Simulation summary

- beryllium zinc sulfide BeZnS2 (space group I-42d, no. 122): HSE12s computed band-gap energy 4.2 eV
- CsMgRhCl6 (space group P312): HSE06 hybrid DFT computed band-gap energy 3.6 eV
- barium calcium tungsten nitride BaCa2WN4 (space group Pbca, no. 61): HSE06 hybrid DFT computed band-gap energy 3.6 eV
- Mg4RhPd2Ag (space group R-3m), +3% biaxial strain in the (11-20) plane, other dimensions held: r2SCAN meta-GGA computed band-gap energy 0.0 eV